First-principles data

Calculations on titanium rhodium telluride (Ti6RhTe2) (P-62m) with PBEsol yield a unit cell volume (Z = 1) of 156.3 Å³.